DFT results

| Compound | Space group | Functional | Result |
|---|---|---|---|
| tetragonal Fe5Pd | No. 129 | PET-OMat, harmonic, at constant volume, on a structure that the potential relaxed and DFT didn't | harmonic heat capacity at 298 K by a learned potential 137.4 J/(mol K) |
| cubic Nb6PtSb | No. 200 | r2SCAN meta-GGA | energy above hull 78 meV/atom; cohesive energy 6.18 eV/atom; states at Fermi level 1.40 per eV per atom; unenhanced Sommerfeld coefficient 26.48 mJ/(mol K²); density 10.15 g/cm³; formation energy with spin-orbit coupling -0.338 eV/atom |
| kieserite-type MnSeO4·H2O | - | r²SCAN+U | vibrational entropy (50 K) 15.3 J/(mol K); vibrational entropy (100 K) 47.7 J/(mol K); vibrational entropy (200 K) 109.8 J/(mol K); vibrational entropy (298 K) 161.1 J/(mol K); vibrational entropy (600 K) 274.5 J/(mol K); vibrational entropy (1000 K) 372.6 J/(mol K) |
| orthorhombic TiIrPtAu | No. 47 | PBEsol+DMFT | electronic heat capacity coefficient γ 2.516 mJ/(mol K²) |